{"compound": "Cr₀.₂₅Ti₀.₇₅N", "space_group": "#225", "system": "random-alloy phase", "method": "DFT-r2SCAN", "mean magnitude of ms(Cr) inside atomic spheres [μB]": 2.24, "mean magnitude of ms(Ti) inside atomic spheres [μB]": 0.07}
{"compound": "Ta₀.₇₃₃V₀.₂₆₇Ru", "space_group": "#123", "system": "random-alloy phase", "method": "DFT-r2SCAN", "mean magnitude of ms(V) inside atomic spheres [μB]": 0.33}
{"compound": "Co0.5Ni1.5B", "space_group": "I4/mcm", "system": "random alloy", "method": "DFT-r2SCAN", "mean magnitude of ms(Ni) inside atomic spheres [μB]": 0.13, "mean magnitude of ms(Co) inside atomic spheres [μB]": 1.36}
{"compound": "V₀.₁Ti₀.₉O₂", "space_group": "#62", "system": "random-alloy phase", "method": "r2SCAN+U", "mean magnitude of ms(V) inside atomic spheres [μB]": 0.75}
{"compound": "Cu₂Hg₀.₂₅Mn₀.₇₅GeS₄", "space_group": "#31", "system": "random-alloy phase", "method": "DFT-r2SCAN", "mean magnitude of ms(Mn) inside atomic spheres [μB]": 4.16}
{"compound": "La0.7Ca0.3Mg2Ni9", "space_group": "R-3m", "system": "random alloy", "method": "DFT-r2SCAN", "mean magnitude of ms(La) inside atomic spheres [μB]": 0.06, "mean magnitude of ms(Ni) inside atomic spheres [μB]": 0.45}
{"compound": "Zn₀.₉₃₈Cr₀.₀₆₂O", "space_group": "#186", "system": "random-alloy phase", "method": "DFT-r2SCAN", "mean magnitude of ms(Cr) inside atomic spheres [μB]": 2.62}
{"compound": "Nb₀.₅Gd₀.₅B₂", "space_group": "#191", "system": "random-alloy phase", "method": "DFT-r2SCAN", "mean magnitude of ms(Gd) inside atomic spheres [μB]": 6.94, "mean magnitude of ms(Nb) inside atomic spheres [μB]": 0.06}
{"compound": "Cr1.5Nb1.5B4", "space_group": "Immm", "system": "random alloy", "method": "DFT-r2SCAN", "mean magnitude of ms(Cr) inside atomic spheres [μB]": 1.76}
{"compound": "Co2Fe0.25Zr0.75Al", "space_group": "Fm-3m", "system": "random alloy", "method": "DFT-r2SCAN", "mean magnitude of ms(Co) inside atomic spheres [μB]": 0.95, "mean magnitude of ms(Zr) inside atomic spheres [μB]": 0.20, "mean magnitude of ms(Fe) inside atomic spheres [μB]": 2.96, "mean magnitude of ms(Al) inside atomic spheres [μB]": 0.05}
{"compound": "GdLaCuO₄", "space_group": "#139", "system": "random-alloy phase", "method": "DFT-r2SCAN", "mean magnitude of ms(Gd) inside atomic spheres [μB]": 6.85, "mean magnitude of ms(Cu) inside atomic spheres [μB]": 0.48}